- Pd2PtSn (space group P4/mmm), -4.5% biaxial strain in the (001) plane, other dimensions held: HSE06 hybrid DFT (remark: without LO-TO splitting) highest Γ-point phonon frequency 255 cm-1
- V4GaC2P (space group #187): DFT (PBEsol) (remark: without LO-TO splitting) highest Γ-point phonon frequency 689 cm-1
- Al2B3N5 (space group #44): PET-OMAD-S (machine-learned potential) (remark: without LO-TO splitting) highest Γ-point phonon frequency 1037 cm-1
- CsPtO6I (space group P312): r2SCAN+D3(BJ)-ATM (remark: without LO-TO splitting) highest Γ-point phonon frequency 665 cm-1
- Fe6CoRh (space group #115): MACE-MPA-0 (machine-learned potential) (remark: without LO-TO splitting) highest Γ-point phonon frequency 325 cm-1
- Sr4Al5Si (space group #38): SevenNet-0 (machine-learned potential) (remark: without LO-TO splitting) highest Γ-point phonon frequency 314 cm-1
- SrHg2P2 (space group #164): DFT (PBEsol) (remark: without LO-TO splitting) highest Γ-point phonon frequency 227 cm-1
- PdAu2Sn4 (space group #166), +1% uniaxial deformation along [0001]: PET-MAD-S 1.6 (machine-learned potential) (remark: without LO-TO splitting) highest Γ-point phonon frequency 171 cm-1